[r2SCAN+D3(BJ)] YSc2InN4 (space group I4/mmm): cell volume V (16 atoms) = 199.3 Å³
[SCAN+rVV10] RaMgBiH (space group P3m1): unit cell volume = 111.2 Å³, number of atoms in the cell = 4, volume per atom = 27.79 Å³
[vdW-DF2] Hf3GeO8 (space group C2/m): unit cell volume (Z = 2) = 303.5 Å³
[DFT (PBEsol)] YPd2Be2 (space group P4/mmm): volume of the conventional unit cell = 73.60 Å³, number of atoms in the cell = 5